Task: estimate the GGA-PBEsol result for rubidium trichloromanganate (#221).
Answer: magnetic moment 0.00 μB per formula unit

Task: estimate the HSEsol result for KCd26Se26I (#216).
Answer: magnetic moment 0.00 μB per formula unit

Task: estimate the r2SCAN meta-GGA result for thallium tetrathiophosphate (#2).
Answer: magnetic moment 0.00 μB per formula unit

Q: What does r2SCAN meta-GGA give for Ir5Co (#6) (remark: another spin order may be lower)?
A: The magnetic moment is 2.76 μB per formula unit.

Task: estimate the HSE06 hybrid DFT result for rhombohedral LaGaO3 (R-3c).
Answer: magnetic moment 0.00 μB per formula unit

Task: estimate the r2SCAN meta-GGA result for BaSrMg4N4 (#164).
Answer: magnetic moment 0.00 μB per formula unit

Q: What does r2SCAN meta-GGA give for Th2GeWN6 (#146)?
A: The magnetic moment is 0.00 μB per formula unit.

Q: What does AM05 give for PdFeO2 (#166) (remark: doubtful: the result may owe much to the strain of another method's geometry; other calculations of this phase find no net moment)?
A: The magnetic moment is 1.25 μB per formula unit.